Computed values

Q: What does r²SCAN give for orthorhombic PtSn4 (Ccce)?
A: The Pt root mean square displacement (1D RMSD) at 298 K is 0.086 angstrom and the Sn root mean square displacement (1D RMSD) at 298 K is 0.098 angstrom.